compound, symmetry, method, result
Ir3Mn3Ge2B, P-6, r²SCAN, volume of the unit cell 125.5 Å³; number of atoms in the cell 9
MoCoN2, P63/mmc, r²SCAN, volume of the unit cell 76.32 Å³; number of formula units Z 2; volume per atom 9.540 Å³
ReWTe2, P-4m2, r2SCAN+rVV10, volume of the unit cell 99.96 Å³; number of atoms in the cell 4; volume per atom 24.99 Å³
Ru4Si3, Pnma, r²SCAN, volume of the unit cell 355.3 Å³; number of formula units Z 4
Sr2Zn2BiAsF2, Imma, PBEsol, volume of the unit cell (32 atoms) 655.4 Å³
NbZrSr2O6, P4/mmm, r²SCAN, volume of the unit cell (Z = 1) 137.4 Å³
K2Mg(CO3)2, R-3m, HSEsol, volume of the unit cell (hexagonal axes) 388.7 Å³; number of atoms in the cell 33
LiKTe, P4/nmm, r²SCAN, volume of the unit cell (Z = 2) 180.4 Å³
Zn2Sr3Ca, P4mm, BEEF-vdW, volume of the unit cell (6 atoms) 218.7 Å³; volume per atom 36.45 Å³
LaCrO4, I41/amd, r2SCAN+U, volume of the unit cell (Z = 4) 359.8 Å³; volume per atom 14.99 Å³
MgHg2BeS4, P3m1, MACE-MPA-0+D3(BJ) (machine-learned potential), volume of the unit cell 351.4 Å³; number of formula units Z 2
Ga4InAs2Sb3, R3m, HSE06, "volume of the unit cell (hexagonal axes, 30 atoms) 828.9 Å³"
zircon-type ScPO4, I41/amd, r2SCAN0, volume of the unit cell (Z = 4) 247.7 Å³
rhombohedral indium oxide, -, PBEsol, volume of the unit cell (hexagonal axes) 379.9 Å³; number of formula units Z 6
La4Ir9B2, P-3m1, r2SCAN+rVV10, volume of the unit cell 1014 Å³; number of formula units Z 4; volume per atom 16.90 Å³
LiReF8, P4/nnc, r²SCAN, volume of the unit cell 241.2 Å³; number of atoms in the cell 20